Calculations on Ba3Ca3Sr2Ta4O18 in P-6 with HSE06 (remark: doubtful: it includes the strain energy of another functional's geometry) yield an excess enthalpy over a mechanical mixture of P63/m Ba3SrTa2O9 and P63/m Ca3SrTa2O9 of 32.15 meV/atom.